Q: What does r2SCAN+rVV10 give for ZnO(11-20) deposited on SnO(001)?
A: The work of interfacial separation is 0.76 J m-2, the shortest interatomic distance across the interface is 2.74 Å and the interface dipole Δ is 1.16 eV.

Q: What does r2SCAN+rVV10 give for SrNb4O6(001) deposited on MgO(100) (remark: this method failed a lab check: work of separation)?
A: The work of interfacial separation is 1.94 J m-2.

Task: estimate the r2SCAN+rVV10 result for I41/amd ThSiO4(100) on P63/mmc MoTe2(0001).
Answer: work of interfacial separation 0.449 J m-2, shortest interatomic distance across the interface 3.12 Å and interface dipole Δ 0.217 eV

Task: estimate the r2SCAN+rVV10 result for In(110) deposited on Zr2Se(100), fit 2.
Answer: work of interfacial separation 1.53 J m-2, shortest interatomic distance across the interface 2.97 Å and ΔΦ (In relative to Zr2Se) 0.0744 eV

Task: estimate the r2SCAN+rVV10 result for tetragonal ZrO2(001) deposited on Te(10-10).
Answer: work of interfacial separation 0.344 J m-2, shortest interatomic distance across the interface 2.85 Å and interface dipole Δ 0.510 eV

Q: What does r2SCAN+rVV10 give for Co2FeGa(110) deposited on Pt2Si(112)?
A: The work of interfacial separation is 4.09 J m-2, the shortest interatomic distance across the interface is 2.36 Å and the ΔΦ (Co2FeGa relative to Pt2Si) is -0.58 eV.

Q: What does r2SCAN+rVV10 give for SiC(110) [F-43m] deposited on PtAs2(110), fit 2?
A: The work of interfacial separation is 3.16 J m-2, the shortest interatomic distance across the interface is 1.92 Å and the interface dipole Δ is 0.468 eV.

Task: estimate the r2SCAN+rVV10 result for P63/mmc C(0001) on Pnna GeAsSe(001) (remark: this method failed a lab check: work of separation).
Answer: work of interfacial separation 0.21 J m-2

Q: What does r2SCAN+rVV10 give for I4/mmm Cs2HgO2(110) on C2/m AlNbO4(20-1)?
A: The work of interfacial separation is 0.884 J m-2, the shortest interatomic distance across the interface is 2.01 Å and the interface dipole Δ is -1.44 eV.

Task: estimate the r2SCAN+rVV10 result for P6/mmm TaB2(10-12) on Pa-3 MgTe2(100) (remark: this method failed a lab check: work of separation).
Answer: work of interfacial separation 1.78 J m-2

Q: What does r2SCAN+rVV10 give for Ba2ZnBi2(010) deposited on Zr3GeO8(001)?
A: The work of interfacial separation is 0.838 J m-2, the shortest interatomic distance across the interface is 2.77 Å and the interface dipole Δ is -1.27 eV.

Task: estimate the r2SCAN+rVV10 result for BaS(100) deposited on Zr3GeO8(001).
Answer: work of interfacial separation 0.54 J m-2, shortest interatomic distance across the interface 2.68 Å and interface dipole Δ -1.28 eV

Task: estimate the r2SCAN+rVV10 result for GdGaO3(001) deposited on CaMg2Bi2(01-11), fit 2.
Answer: work of interfacial separation 1.39 J m-2, shortest interatomic distance across the interface 1.98 Å and interface dipole Δ -0.869 eV

Task: estimate the r2SCAN+rVV10 result for Pa-3 MgTe2(100) on Pbca HfO2(001).
Answer: work of interfacial separation 0.76 J m-2, shortest interatomic distance across the interface 1.98 Å and interface dipole Δ 0.21 eV

Q: What does r2SCAN+rVV10 give for Cmc21 Ca3Ti2O7(100) on F-43m GaAs(110), fit 2?
A: The work of interfacial separation is 0.711 J m-2, the shortest interatomic distance across the interface is 1.89 Å and the interface dipole Δ is -2.55 eV.

Task: estimate the r2SCAN+rVV10 result for HfW2(110) deposited on Cu(110), fit 3.
Answer: work of interfacial separation 4.21 J m-2, shortest interatomic distance across the interface 2.42 Å and ΔΦ (HfW2 relative to Cu) -0.823 eV

Task: estimate the r2SCAN+rVV10 result for LiGa(111) deposited on Au(111).
Answer: work of interfacial separation 1.69 J m-2, shortest interatomic distance across the interface 2.39 Å and ΔΦ (LiGa relative to Au) -1.99 eV

Q: What does r2SCAN+rVV10 give for ThSe2(001) deposited on GaAs(111)B?
A: The work of interfacial separation is 0.846 J m-2, the shortest interatomic distance across the interface is 2.33 Å and the interface dipole Δ is -0.297 eV.

Task: estimate the r2SCAN+rVV10 result for SnS2(0001) deposited on Ca2SnO4(010).
Answer: work of interfacial separation 0.485 J m-2, shortest interatomic distance across the interface 2.90 Å and interface dipole Δ 1.08 eV

Q: What does r2SCAN+rVV10 give for Sr4As2O(001) deposited on MgCO3(10-14)?
A: The work of interfacial separation is 0.622 J m-2, the shortest interatomic distance across the interface is 2.50 Å and the interface dipole Δ is -0.372 eV.

Q: What does r2SCAN+rVV10 give for Nb3Si2(111) deposited on Ba2MgWO6(111) (remark: this method failed a lab check: work of separation)?
A: The work of interfacial separation is 1.43 J m-2.

Q: What does r2SCAN+rVV10 give for TiO(20-1) deposited on Cu(111), fit 2?
A: The work of interfacial separation is 2.35 J m-2, the shortest interatomic distance across the interface is 2.35 Å and the ΔΦ (TiO relative to Cu) is -2.20 eV.

Task: estimate the r2SCAN+rVV10 result for TiN(100) deposited on Nb2Se(001).
Answer: work of interfacial separation 1.16 J m-2, shortest interatomic distance across the interface 2.28 Å and ΔΦ (TiN relative to Nb2Se) -0.746 eV

Q: What does r2SCAN+rVV10 give for Ar(111) deposited on CaPtF6(01-12), fit 3?
A: The work of interfacial separation is 0.0918 J m-2, the shortest interatomic distance across the interface is 3.15 Å and the interface dipole Δ is -0.0247 eV.

Q: What does r2SCAN+rVV10 give for a film of Ru(0001) on Pb-terminated tetragonal perovskite-type PbTiO3(100) (remark: this method failed a lab check: a work of adhesion's change between two substrates)?
A: The work of separation (WoS) is 1.20 J m-2, the adhesion work (no more than twice the surface energy of the metal) is 1.20 J m-2 and the contact angle θ is 129 deg.

Task: estimate the r2SCAN+rVV10 result for TiN(100) deposited on Ti3Al(10-10).
Answer: work of interfacial separation 3.25 J m-2, shortest interatomic distance across the interface 2.02 Å and ΔΦ (TiN relative to Ti3Al) -0.685 eV

Task: estimate the r2SCAN+rVV10 result for a film of Sn(100) on scheelite-type PbWO4(101) (remark: this method failed a lab check: a work of adhesion's change between two substrates).
Answer: work of separation (WoS) 0.390 J m-2, adhesion work (no more than twice the surface energy of the metal) 0.393 J m-2 and contact angle θ 110 deg

Task: estimate the r2SCAN+rVV10 result for Pm-3m Rb3AuO(110) on Fd-3m Si(110), fit 3.
Answer: work of interfacial separation 0.486 J m-2 and shortest interatomic distance across the interface 3.47 Å

Q: What does r2SCAN+rVV10 give for C2/c ZrMo2O8(11-1) on C2/c Nb2O5(111)?
A: The work of interfacial separation is 1.04 J m-2, the shortest interatomic distance across the interface is 2.00 Å and the interface dipole Δ is 0.733 eV.

Task: estimate the r2SCAN+rVV10 result for ScSb(100) deposited on NdSe2(100) (remark: this method failed a lab check: work of separation).
Answer: work of interfacial separation 1.39 J m-2

Q: What does r2SCAN+rVV10 give for Zr3Te(110) deposited on SrTiO3(100) (remark: this method failed a lab check: work of separation)?
A: The work of interfacial separation is 3.08 J m-2.

Task: estimate the r2SCAN+rVV10 result for BeS(100) deposited on BiF3(010).
Answer: work of interfacial separation 1.36 J m-2, shortest interatomic distance across the interface 1.60 Å and interface dipole Δ 1.76 eV